Simulation summary

Formula, Space group, Functional, Result
FeCr2SnO6, No. 146, SevenNet-0 (machine-learned potential), "volume of the conventional unit cell (hexagonal axes, Z = 3) 336.5 Å³"
ordered Hf0.5Ti0.5Te2, No. 119, MACE-MPA-0 (machine-learned potential), volume of the conventional unit cell (12 atoms) 352.4 Å³
La2PdPtGa4Al8, No. 139, vdW-DF3-opt1, volume of the conventional unit cell 602.3 Å³; number of atoms in the cell 32
LaCu4In8, I4/mmm, r2SCAN, volume of the conventional unit cell 528.8 Å³; number of atoms in the cell 26
CoCu6, R-3m, EAM (force field), "volume of the conventional unit cell (hexagonal axes, 21 atoms) 246.1 Å³; volume per atom 11.72 Å³"
AgZn2AlS4, No. 121, r2SCAN, volume of the conventional unit cell (16 atoms) 325.5 Å³
Cu3Se2, No. 113, r²SCAN+rVV10, volume of the conventional unit cell (Z = 2) 170.6 Å³
Ba2PdO3, No. 71, PBEsol, volume of the conventional unit cell 203.6 Å³; number of atoms in the cell 12
EuMgPb, Pnma, r2SCAN, volume of the conventional unit cell (Z = 4) 349.6 Å³
Nb3CrN4, Imm2, CHGNet 0.3.0 (machine-learned potential), volume of the conventional unit cell 168.1 Å³; number of atoms in the cell 16
MgHgSe2, No. 156, SOGGA11, volume of the conventional unit cell 240.4 Å³; number of formula units Z 2
Lu(OH)2Br, No. 62, r²SCAN+rVV10, volume of the conventional unit cell (24 atoms) 290.2 Å³